Computed values

TmCuO₂ (#166) by HSE06 -> volume of the unit cell (hexagonal axes) 175.8 Å³, number of formula units Z 3
PtGa (#221) by r²SCAN -> volume of the unit cell 29.76 Å³, number of formula units Z 1